[HSE06+SOC] β-Ba3Y(BO3)3, electrons: peak thermoelectric power factor per relaxation time at 300 K = 11 ×10¹⁰ W/(m K² s), peak thermoelectric power factor per relaxation time at 600 K = 22 ×10¹⁰ W/(m K² s), peak thermoelectric power factor per relaxation time at 900 K = 26 ×10¹⁰ W/(m K² s)
[r2SCAN+rVV10] MgScInCl6 (P-31c, #163): average atomic basin volume of magnesium from Bader analysis = 5.5 Å3, average atomic basin volume of scandium from Bader analysis = 9.6 Å3, average atomic basin volume of indium from Bader analysis = 31.2 Å3, average atomic basin volume of chlorine from Bader analysis = 32.5 Å3